Within DFT-PBEsol, MgCuP (P63mc) is found to have a cell volume V (6 atoms) of 87.94 Å³.

Pb2STe (Pm) was studied in DFT-PBE, where its cell volume V equals 132.8 Å³ and its number of formula units Z equals 1.

Sc5SiSe4S (C2/m) was studied in DFT-PBEsol, where its cell volume V (Z = 2) equals 457.2 Å³.

Within vdW-DF2, La2Sc2InN5 (R3m) is found to have a cell volume V (hexagonal axes, 30 atoms) of 461.8 Å³.

La2AuZn (Pm) was studied in DFT-PBEsol, where its cell volume V (Z = 1) equals 104.3 Å³.

Within DFT-PBEsol, LaLu3S4TeSe (P1) is found to have a cell volume V of 278.2 Å³ and a number of formula units Z of 1.

W2AlSi3 (P4mm) was studied in DFT (r2SCAN), where its cell volume V (6 atoms) equals 82.74 Å³.

Within PET-OMAD-S+D3(BJ) (machine-learned potential), tetragonal PbTiO3 (P4mm) (remark: doubtful: it relaxed to a cell whose proportions differ from the given one's by over 8%) is found to have a cell volume V of 60.28 Å³ and a number of atoms in the cell of 5.

B2 ScCo was studied in DFT (r2SCAN), where its cell volume V equals 30.92 Å³, its number of atoms in the cell equals 2 and its volume per atom equals 15.46 Å³.

CuSn2Bi (P21/m) was studied in PET-OMat-S (machine-learned potential) (remark: doubtful), where its cell volume V (Z = 2) equals 194.7 Å³ and its volume per atom equals 24.33 Å³.

Within DFT-PBEsol, Cd2ZnC10N4O8H14Cl4 (P-1) is found to have a cell volume V of 524.7 Å³, a number of formula units Z of 1 and a volume per atom of 12.20 Å³.

Within DFT-PBEsol, GeCSn6 (Cm) is found to have a cell volume V of 442.2 Å³, a number of formula units Z of 2 and a volume per atom of 27.64 Å³.

GdZrIr4 (F-43m) was studied in DFT (r2SCAN), where its cell volume V (Z = 4) equals 417.6 Å³.

C12H18N4 (P21/c) was studied in r²SCAN+rVV10, where its cell volume V equals 570.5 Å³ and its number of formula units Z equals 2.

Ga2AlBP4 (R3m) was studied in DFT (LDA), where its cell volume V (hexagonal axes, Z = 3) equals 423.8 Å³.

Within DFT (r2SCAN), ZrGeSi4N8 (I-4) is found to have a cell volume V (28 atoms) of 300.9 Å³.

Within PET-OMAD-S (machine-learned potential), Mo6InAs (Pm-3) is found to have a cell volume V of 123.7 Å³ and a number of atoms in the cell of 8.

NbMoS2Se2 (P3m1) was studied in rev-vdW-DF2, where its cell volume V equals 119.7 Å³ and its number of formula units Z equals 1.

Co2NiGa2 (I4/mmm) was studied in DFT (r2SCAN), where its cell volume V equals 118.4 Å³ and its number of atoms in the cell equals 10.

Within r²SCAN+rVV10, CaPbCl6 (P312) is found to have a cell volume V (8 atoms) of 235.5 Å³.

Within DFT (r2SCAN), TiO2 (Pnma) is found to have a cell volume V of 117.0 Å³, a number of formula units Z of 4 and a volume per atom of 9.752 Å³.

Within r²SCAN+rVV10, Cd4Se3S (Pmn21) is found to have a cell volume V of 440.3 Å³, a number of formula units Z of 2 and a volume per atom of 27.52 Å³.

Within DFT (r2SCAN), TaNi5Be2 (P4/mmm) is found to have a cell volume V of 83.04 Å³ and a number of formula units Z of 1.

ordered Zn0.25Cd0.75S (Cm) was studied in PET-OMat-S (machine-learned potential), where its cell volume V (16 atoms) equals 393.5 Å³.

Ba4Mo9S22 (P-1) was studied in DFT (r2SCAN), where its cell volume V equals 1551 Å³, its number of formula units Z equals 2 and its volume per atom equals 22.16 Å³.

Within DFT (r2SCAN), NaAu (Fd-3m) is found to have a cell volume V of 315.6 Å³ and a number of atoms in the cell of 16.

Sc2Au3Zn (P-3m1) was studied in DFT-PBEsol, where its cell volume V (Z = 1) equals 106.3 Å³ and its volume per atom equals 17.71 Å³.

HfSeTe (P3m1) was studied in PBE+D3(BJ), where its cell volume V (3 atoms) equals 79.45 Å³ and its volume per atom equals 26.48 Å³.

Within PET-OMat-S (machine-learned potential), Mn2Co3In (Cmmm) is found to have a cell volume V (12 atoms) of 152.4 Å³.

Hf3Ti3Ge2Si (P-62m) was studied in DFT (r2SCAN), where its cell volume V (Z = 1) equals 157.0 Å³.

CsLi2Sb (Amm2) was studied in DFT-PBEsol, where its cell volume V equals 254.9 Å³ and its number of formula units Z equals 2.

Ta2W3 (I4/mmm) was studied in EAM (force field), where its cell volume V equals 165.8 Å³, its number of atoms in the cell equals 10 and its volume per atom equals 16.58 Å³.